First-principles data

Task: estimate the r²SCAN with HSE06 band edges result for the point defect Ag_Ba in AgBaFS (No. 129) (under the most favorable growth conditions for the defect).
Answer: formation energy (charge 0, Fermi level at VBM) 2.28 eV, formation energy (charge -1, Fermi level at VBM) 2.35 eV, formation energy (charge -2, Fermi level at VBM) 5.07 eV and formation energy (charge -3, Fermi level at VBM) 7.93 eV

Q: What does r²SCAN with HSE06 band edges give for the point defect F_O in Li₈Nb₇O₂₄Ta (No. 146) (9b site (0.02, 0.67, 0.22), under growth conditions most favorable to the defect) (remark: further charges may be stable)?
A: The formation energy (charge +1, Fermi level at VBM) is -3.34 eV.

Q: What does r²SCAN with HSE06 band edges give for Ba on Sr's site in BaSr4Au2O8 (I4/mmm) (in the growth that favours it most)?
A: The formation energy (charge 0, Fermi level at VBM) is 0.38 eV.

Task: estimate the r²SCAN+rVV10 with HSE06 band edges result for the point defect O_As in AsCaMgSbSr (No. 36) (under the most favorable growth conditions for the defect).
Answer: formation energy (charge +1, Fermi level at VBM) 1.70 eV, formation energy (charge 0, Fermi level at VBM) 2.81 eV, formation energy (charge -1, Fermi level at VBM) 4.13 eV, formation energy (charge -2, Fermi level at VBM) 5.74 eV and formation energy (charge -3, Fermi level at VBM) 7.99 eV

Q: What does r²SCAN with HSE06 band edges give for the point defect Li_Zn in BaZnP₂O₇ (barium zinc diphosphate) (No. 2) (under the most favorable growth conditions for the defect) (remark: further charges may be stable)?
A: The formation energy (charge 0, Fermi level at VBM) is 0.98 eV and the formation energy (charge -1, Fermi level at VBM) is 2.68 eV.

Task: estimate the r²SCAN with HSE06 band edges result for the point defect Eu_Zn in Zn₂As₂O₇ (zinc pyroarsenate) (No. 15) (8f (0.16, 0.32, 0.17), growth conditions giving the lowest defect formation energy).
Answer: formation energy (charge +1, Fermi level at VBM) -1.44 eV, formation energy (charge 0, Fermi level at VBM) 1.70 eV and formation energy (charge -1, Fermi level at VBM) 6.29 eV

Q: What does r²SCAN with HSE06 band edges give for interstitial H in Sc2Se2S (C2/m) (in the growth that favours it most)?
A: The formation energy (charge +1, Fermi level at VBM) is 0.42 eV and the formation energy (charge -1, Fermi level at VBM) is 3.12 eV.

Q: What does r²SCAN with HSE06 band edges give for the point defect Mg_Na in Na₂O₁₁Ta₄ (No. 167) (under the most favorable growth conditions for the defect) (remark: further charges may be stable)?
A: The formation energy (charge +1, Fermi level at VBM) is -3.02 eV.

Task: estimate the r²SCAN with HSE06 band edges result for the point defect Na_Cd in AsCdNa (No. 62) (under the most favorable growth conditions for the defect).
Answer: formation energy (charge 0, Fermi level at VBM) 0.22 eV and formation energy (charge -1, Fermi level at VBM) 0.24 eV

Task: estimate the r²SCAN with HSE06 band edges result for the point defect Ga_Ge in cubic dicalcium germanide (under the most favorable growth conditions for the defect).
Answer: formation energy (charge +2, Fermi level at VBM) 0.11 eV, formation energy (charge +1, Fermi level at VBM) 0.06 eV, formation energy (charge 0, Fermi level at VBM) 0.59 eV and formation energy (charge -1, Fermi level at VBM) 1.52 eV

Task: estimate the r²SCAN+rVV10 with HSE06 band edges result for the point defect V_Ga in BiGaIn₂S₆ (No. 11) (under the most favorable growth conditions for the defect) (remark: further charges may be stable).
Answer: formation energy (charge -3, Fermi level at VBM) 6.66 eV

Task: estimate the r²SCAN with HSE06 band edges result for Li on Zn's site in BaZnPF (P4/nmm) (in the growth that favours it most).
Answer: formation energy (charge 0, Fermi level at VBM) 0.44 eV and formation energy (charge -1, Fermi level at VBM) 0.49 eV

Task: estimate the r²SCAN+rVV10 with HSE06 band edges result for the point defect F_Te in Ag₂In₂STe₃ (No. 5) (at (0, 0.73, 0) on Wyckoff site 2a, growth optimized to form this defect) (remark: further charges may be stable).
Answer: formation energy (charge +1, Fermi level at VBM) 0.75 eV and formation energy (charge -1, Fermi level at VBM) 2.71 eV

Q: What does r²SCAN with HSE06 band edges give for the point defect Si_Al in BaAl(BO₃)F₂ (barium aluminum borate difluoride) (No. 190) (under the most favorable growth conditions for the defect) (remark: further charges may be stable)?
A: The formation energy (charge +1, Fermi level at VBM) is -3.90 eV, the formation energy (charge 0, Fermi level at VBM) is 3.50 eV and the formation energy (charge -1, Fermi level at VBM) is 8.98 eV.

Q: What does r²SCAN+rVV10 with HSE06 band edges give for Li on Mg's site in MgCd3Te4 (I-42m) (in the growth that favours it most)?
A: The formation energy (charge +1, Fermi level at VBM) is 1.09 eV, the formation energy (charge 0, Fermi level at VBM) is 1.12 eV and the formation energy (charge -1, Fermi level at VBM) is 1.22 eV.

Task: estimate the r²SCAN+rVV10 with HSE06 band edges result for the point defect Cuᵢ in CuPSe₅Ti (No. 2) (under the most favorable growth conditions for the defect).
Answer: formation energy (charge +1, Fermi level at VBM) 0.01 eV and formation energy (charge 0, Fermi level at VBM) 0.54 eV

Q: What does r²SCAN with HSE06 band edges give for O vacancy in CaZn(CO3)2 (R-3) (in the growth that favours it most)?
A: The formation energy (charge +2, Fermi level at VBM) is -2.33 eV, the formation energy (charge +1, Fermi level at VBM) is 0.00 eV, the formation energy (charge 0, Fermi level at VBM) is 2.39 eV, the formation energy (charge -1, Fermi level at VBM) is 7.41 eV and the formation energy (charge -2, Fermi level at VBM) is 13.48 eV.

Task: estimate the r²SCAN+rVV10 with HSE06 band edges result for Fe on Te's site in Bi2O2(TeO3) (Aem2) (in the growth that favours it most).
Answer: formation energy (charge 0, Fermi level at VBM) 2.45 eV, formation energy (charge -1, Fermi level at VBM) 3.89 eV and formation energy (charge -2, Fermi level at VBM) 5.97 eV

Task: estimate the r²SCAN+rVV10 with HSE06 band edges result for the point defect V_Sb in S₇Sb₂Ta₂ (No. 44) (under the most favorable growth conditions for the defect) (remark: further charges may be stable).
Answer: formation energy (charge -1, Fermi level at VBM) 0.89 eV

Q: What does r²SCAN with HSE06 band edges give for the point defect Si_N in Ca₃N₂ (tricalcium dinitride) (No. 167) (under the most favorable growth conditions for the defect)?
A: The formation energy (charge +3, Fermi level at VBM) is 3.90 eV, the formation energy (charge +2, Fermi level at VBM) is 4.42 eV, the formation energy (charge 0, Fermi level at VBM) is 5.48 eV and the formation energy (charge -1, Fermi level at VBM) is 6.67 eV.

Q: What does r²SCAN+rVV10 with HSE06 band edges give for C on P's site in Sr2AlGeP (P21/m) (in the growth that favours it most)?
A: The formation energy (charge +1, Fermi level at VBM) is 2.48 eV, the formation energy (charge 0, Fermi level at VBM) is 1.72 eV and the formation energy (charge -1, Fermi level at VBM) is 2.00 eV.

Q: What does r²SCAN with HSE06 band edges give for the point defect N_O in orthorhombic GaO₅ScSr₂ (4b site (0.25, 0.66, 0.34), under growth conditions most favorable to the defect)?
A: The formation energy (charge +2, Fermi level at VBM) is 1.71 eV, the formation energy (charge 0, Fermi level at VBM) is 2.09 eV and the formation energy (charge -1, Fermi level at VBM) is 3.70 eV.

Task: estimate the r²SCAN+rVV10 with HSE06 band edges result for the point defect F_Se in In₃Sc₃Se₈Zr (No. 166) (Wyckoff 6c, x = 0, y = 0, z = 0.23, in the chemical potential limit that most favors the defect).
Answer: formation energy (charge +1, Fermi level at VBM) 1.08 eV and formation energy (charge 0, Fermi level at VBM) 1.36 eV

Q: What does r²SCAN with HSE06 band edges give for the point defect O_P in AlGa₃P₄ (No. 121) (under the most favorable growth conditions for the defect)?
A: The formation energy (charge +1, Fermi level at VBM) is 2.05 eV, the formation energy (charge 0, Fermi level at VBM) is 3.42 eV and the formation energy (charge -1, Fermi level at VBM) is 5.00 eV.